Computed values

Calculations on Ba₂Mg₇ in R3̄m with r²SCAN+rVV10 yield a bulk modulus B of 27 GPa.